Computed values

With GGA-PBEsol, we obtain for monoclinic Ga4InHg2 (space group C2/m, #12) a cell volume of 292.6 Å³ and a number of atoms in the cell of 14.

With GGA-PBE, we obtain for orthorhombic Al3Cu (space group Cmmm, #65) a conventional cell volume (Z = 2) of 121.5 Å³.

Calculations on cubic InYCs2Br6 (space group Fm-3m, #225) with r²SCAN+rVV10 yield a cell volume of 1606 Å³ and a number of formula units Z of 4.

Calculations on tetragonal Os4LaB4 (space group P4_2/n, #86) with r²SCAN yield a volume of the unit cell of 232.6 Å³ and a number of formula units Z of 2.

With r²SCAN, we obtain for orthorhombic YSi2N3 (space group Ima2, #46) a unit-cell volume of 305.5 Å³ and a number of formula units Z of 4.

Calculations on InS (space group C2/m) with rev-vdW-DF2 yield a unit cell volume (Z = 4) of 214.2 Å³ and a volume per atom of 26.77 Å³.

Calculations on Mo4Ir5Ge (space group P4/mmm) with r²SCAN yield a volume of the unit cell of 153.3 Å³ and a number of formula units Z of 1.

Calculations on tetragonal Ir4ScLa2Sb3 (space group P-4m2, #115) with r²SCAN yield a volume of the unit cell (Z = 1) of 215.3 Å³.

Calculations on PdIn2Zn (space group Pmm2) with GGA-PBEsol yield a cell volume (Z = 1) of 73.22 Å³.

With r²SCAN+rVV10, we obtain for trigonal K3H (space group P-3m1, #164) a conventional cell volume of 544.6 Å³ and a number of atoms in the cell of 12.

Calculations on cubic HgCsRbTe (space group F-43m, #216) with GGA-PBEsol yield a unit cell volume of 644.5 Å³, a number of atoms in the cell of 16 and a volume per atom of 40.28 Å³.

With HSEsol, we obtain for monoclinic Al3Mg8Ag3S14 (space group P2_1, #4) a volume of the conventional unit cell (56 atoms) of 1226 Å³.